When cubic niobium nitride [Pm-3m] is calculated with DFT (LDA), the cell volume V (6 atoms) is 73.81 Å³ and the volume per atom is 12.30 Å³.
When rhombohedral ScAuS2 [R-3m] is calculated with DFT-HSE06, the cell volume V (hexagonal axes) is 275.9 Å³ and the number of atoms in the cell is 12.
We ran DFT-r2SCAN on CsSr2Nb3O10 [P4/mmm] and found that its unit cell volume is 239.7 Å³ and its number of atoms in the cell is 16.
When monoclinic NbTa2Te6 [C2/m] is calculated with r2SCAN+rVV10, the unit cell volume is 481.7 Å³ and the number of formula units Z is 2.
When hexagonal BeInAs [P6_3/mmc] is calculated with DFT-PBEsol, the unit cell volume is 119.5 Å³, the number of atoms in the cell is 6 and the volume per atom is 19.92 Å³.
When NaCl-type aluminum phosphide is calculated with DFT-PBEsol, the unit-cell volume is 127.7 Å³ and the number of formula units Z is 4.
When monoclinic Nb3Tl2Br9 [C2/m] is calculated with r2SCAN+rVV10, the volume of the unit cell (56 atoms) is 1604 Å³.
We ran PBE+U on delafossite CoPdO2 [R-3m] and found that its unit cell volume (hexagonal axes, 12 atoms) is 126.8 Å³.
We ran r2SCAN+D3(BJ) on trigonal Al3B5N8 [P3m1] and found that its volume of the conventional unit cell (Z = 1) is 161.8 Å³ and its volume per atom is 10.11 Å³.
We ran optB88-vdW on hexagonal boron phosphide [P6_3/mmc] and found that its unit cell volume (Z = 2) is 65.46 Å³ and its volume per atom is 16.37 Å³.
When orthorhombic CuTiMg14 [Amm2] is calculated with DFT-r2SCAN, the unit cell volume is 677.1 Å³, the number of atoms in the cell is 32 and the volume per atom is 21.16 Å³.
When RbTb2Ag3Te5 [Cmcm] is calculated with r2SCAN+rVV10, the volume of the conventional unit cell is 1327 Å³ and the number of formula units Z is 4.